{"compound": "CrLaO4", "space_group": "I4_1/amd, tetragonal", "method": "r2SCAN+U", "band gap pressure coefficient [meV/GPa]": 0.9, "theoretical band gap volume deformation potential [eV]": -0.09, "theoretical hydrostatic deformation potential of the lowest direct gap (dE/d ln V) [eV]": -0.09, "normalized volume derivative of the magnetic moment, (V/M)(dM/dV)": 0.17, "B [GPa]": 109}
{"compound": "Cr2Mg2O7", "space_group": "C2/m, monoclinic", "method": "r2SCAN+U", "band gap pressure coefficient [meV/GPa]": 3.9, "theoretical band gap volume deformation potential [eV]": -0.49, "theoretical hydrostatic deformation potential of the lowest direct gap (dE/d ln V) [eV]": -0.96, "normalized volume derivative of the magnetic moment, (V/M)(dM/dV)": 0.48, "B [GPa]": 125}
{"compound": "Ge3Sb2O9", "space_group": "P6_3/m, hexagonal", "method": "r2SCAN+rVV10", "band gap pressure coefficient [meV/GPa]": -27.6, "theoretical band gap volume deformation potential [eV]": 1.21, "theoretical hydrostatic deformation potential of the lowest direct gap (dE/d ln V) [eV]": 0.84, "B [GPa]": 43.7}
{"compound": "CuTlPO4", "space_group": "C2/c, monoclinic", "method": "r2SCAN", "band gap pressure coefficient [meV/GPa]": -23.5, "theoretical band gap volume deformation potential [eV]": 0.56, "theoretical hydrostatic deformation potential of the lowest direct gap (dE/d ln V) [eV]": 0.82, "normalized volume derivative of the magnetic moment, (V/M)(dM/dV)": 0.09, "B [GPa]": 23.9}
{"compound": "NiCuAgF6", "space_group": "P-31c, trigonal", "method": "r2SCAN+U", "band gap pressure coefficient [meV/GPa]": -28.2, "theoretical band gap volume deformation potential [eV]": 1.82, "theoretical hydrostatic deformation potential of the lowest direct gap (dE/d ln V) [eV]": 1.83, "normalized volume derivative of the magnetic moment, (V/M)(dM/dV)": 0.38, "B [GPa]": 64.8}
{"compound": "Cr2PdBaO8", "space_group": "P-3, trigonal", "method": "r2SCAN", "band gap pressure coefficient [meV/GPa]": -138, "theoretical band gap volume deformation potential [eV]": 3.66, "theoretical hydrostatic deformation potential of the lowest direct gap (dE/d ln V) [eV]": 3.86, "normalized volume derivative of the magnetic moment, (V/M)(dM/dV)": 0.04, "B [GPa]": 26.5}
{"compound": "V3O5F3", "space_group": "Cc, monoclinic", "method": "r2SCAN+U", "band gap pressure coefficient [meV/GPa]": -10.9, "theoretical band gap volume deformation potential [eV]": 0.68, "theoretical hydrostatic deformation potential of the lowest direct gap (dE/d ln V) [eV]": 0.19, "normalized volume derivative of the magnetic moment, (V/M)(dM/dV)": -0.23, "B [GPa]": 62.4}
{"compound": "CrZnAsO6", "space_group": "P4_2nm, tetragonal", "method": "r2SCAN+U", "band gap pressure coefficient [meV/GPa]": 12.0, "theoretical band gap volume deformation potential [eV]": -2.62, "theoretical hydrostatic deformation potential of the lowest direct gap (dE/d ln V) [eV]": -4.41, "normalized volume derivative of the magnetic moment, (V/M)(dM/dV)": 2.29, "B [GPa]": 218}